Calculated properties

## usovite-type Ba2CaCuV2F14
r²SCAN+U results
average Bader volume of Ba: 23.4 Å3
average Bader volume of Ca: 11.3 Å3
average Bader volume of Cu: 9.4 Å3
average Bader volume of V: 7.7 Å3
average Bader volume of F: 13.7 Å3